First-principles data

When Al<sub>2</sub>O<sub>3</sub> (aluminum oxide) (R-3, No. 148) is calculated with AM05, the unit cell volume (hexagonal axes, Z = 6) is 270.5 Å³.
When gamma-CuI (F-43m) is calculated with LDA+U, the unit cell volume (Z = 4) is 207.0 Å³ and the volume per atom is 25.87 Å³.
We ran GGA-PBE on HgMnTe<sub>2</sub> (P-4m2, No. 115) and found that its unit cell volume (Z = 1) is 134.0 Å³.
We ran r²SCAN on Rb<sub>2</sub>LiAsO<sub>4</sub> (Cmc2<sub>1</sub>, No. 36) and found that its unit cell volume (Z = 4) is 535.4 Å³ and its volume per atom is 16.73 Å³.